BeB2O4 (Pc); r2SCAN, harmonic; r2SCAN zero-point vibrational energy 130.9 meV/atom; DFT (r2SCAN) vibrational entropy at T = 298 K 44.1 J/(mol K)
HgMg26Se27 (Fm-3m); r2SCAN, harmonic; r2SCAN zero-point vibrational energy 30.1 meV/atom; DFT (r2SCAN) vibrational entropy at T = 298 K 1836 J/(mol K)
Cd2Sn2Bi3P (C2); r2SCAN+rVV10, harmonic; r2SCAN zero-point vibrational energy 21.6 meV/atom; DFT (r2SCAN) vibrational entropy at T = 298 K 376.0 J/(mol K)